At the r²SCAN+D4 level, a sheet of TeS2 [C2] (4 layers) shows a VBM depth below vacuum of 5.69 eV.